Computed values

With r2SCAN, we obtain for LaNb2Al4 in I4/mmm an elastic shear modulus of 56.7 GPa, a modulus of elasticity of 144 GPa, a Poisson's ratio of 0.27, a mass per unit volume of 5.29 g cm⁻³, a B of 104 GPa and an elastic anisotropy (universal index) of 0.47.

With r2SCAN, we obtain for Ba2ZnMoN4 in Pmmn, orthorhombic (remark: has imaginary modes) a largest imaginary phonon frequency of -36 cm-1, a highest lattice vibrational frequency of 924 cm-1 and a highest zone-centre LO frequency of 924 cm-1.

Calculations on Sc2FeAl4Si2 in I4/mmm, tetragonal with r2SCAN yield a zz component of the Al electric-field-gradient tensor in its principal axis system of 3.40 ×10²¹ V/m², a ηQ(Al) of 0.87, an abs(CQ) for Al of 12.1 MHz, a maximum aluminum nuclear quadrupole resonance (NQR) frequency of 3.26 MHz, a zz component of the Si electric-field-gradient tensor in its principal axis system of -0.11 ×10²¹ V/m² and a ηQ(Si) of 0.24.

With G₀W₀@PBE, we obtain for half-Heusler LiCdP in F-43m, cubic (r2SCAN-optimized structure) a computed smallest direct gap of 1.21 eV. When LiCdP (F-43m) is measured, the band gap is 1.3 eV (half-Heusler).

With r²SCAN shifted to the HSE06 gap, we obtain for K2Ca2Si2O7 in P-31m, trigonal an absorption threshold for vertical transitions at α = 1 μm⁻¹ of 7.13 eV, a computed absorption onset energy minus bandgap of 0.52 eV, an absorption threshold for vertical transitions at α = 10 μm⁻¹ of 7.75 eV, a coefficient of direct absorption for 589 nm light of 0.00 per μm and an ideal PCE at 0.5 μm absorber thickness (direct transitions only) of 0.0 %.

Calculations on Mn4Hg in I4/m with r2SCAN yield a magnetic moment per atom of 0.00 μB per atom.

Calculations on titanium(II) telluride in Pnma, orthorhombic with r²SCAN + spin-orbit coupling yield a mL(Ti) with spins along the a direction of -0.020 μB.

Calculations on the AlP (001)/Ti5Ge3 interface with r2SCAN yield an interfacial energy σ of 0.72 J/m2.